DFT results

Task: estimate the PBEsol result for RbLiTa2O6 (space group R32).
Answer: conventional cell volume (hexagonal axes) 371.2 Å³ and number of formula units Z 3

Q: What does PET-OMat-S (machine-learned potential) give for rhombohedral MgCoO2 (magnesium cobalt oxide) (space group R-3m)?
A: The conventional cell volume (hexagonal axes) is 116.2 Å³ and the number of formula units Z is 3.

Task: estimate the r2SCAN result for hexagonal Pt-Cu compound Pt2Cu (space group P6_3/mmc).
Answer: conventional cell volume 85.27 Å³ and number of formula units Z 2

Q: What does PET-OMat-S (machine-learned potential) give for orthorhombic Co-Pd-Ni compound Co6Pd5Ni (space group Immm) (remark: doubtful: it relaxed to a cell whose proportions differ from the given one's by over 8%)?
A: The conventional cell volume is 309.7 Å³ and the number of atoms in the cell is 24.

Q: What does PBE give for monoclinic Pb3Ti2SnO9 (lead titanium tin oxide) (space group Pm)?
A: The conventional cell volume is 219.3 Å³, the number of atoms in the cell is 15 and the volume per atom is 14.62 Å³.

Task: estimate the r²SCAN+rVV10 result for triclinic AgCuSF6 (space group P1).
Answer: conventional cell volume (72 atoms) 978.5 Å³

Q: What does SevenNet-l3i5 (machine-learned potential) give for hexagonal Nb2MoCrN4 (niobium molybdenum chromium nitride) (space group P-6m2)?
A: The conventional cell volume (8 atoms) is 85.25 Å³.

Task: estimate the PBEsol+D3(BJ) result for tetragonal Au-Zn-Pb compound AuZn2Pb (space group P4/mmm).
Answer: conventional cell volume (Z = 1) 73.34 Å³